Calculated properties

[DFT (PBE)] NiAl (space group Pnma): volume of the unit cell (Z = 4) = 98.68 Å³
[CHGNet 0.3.0 (machine-learned potential)] ordered Mg0.25Zn0.75O (space group Cm): unit cell volume (16 atoms) = 197.8 Å³